HSE predicts that Cu 2p3/2 in distrontium cuprate (Immm) has an EB referred to the valence-band maximum (VBM) of 929.78 eV.